Computed values

formula  space group  functional  refractive index at 589 nm (E ⊥ c)  refractive index n in the crystallographic c direction at λ = 589 nm
LiBaZr2F11  I4/m  r2SCAN shifted to the HSE06 gap  1.57  1.59